Calculated properties

According to PET-OMAD-S (machine-learned potential), Ga₃AlIr₄ [Im-3m] has a unit cell volume of 218.4 Å³ and a number of formula units Z of 2.

At the PET-OMat-S+D3(BJ) (machine-learned potential) level, HfSSe [P3m1] shows a volume of the unit cell (Z = 4) of 274.6 Å³.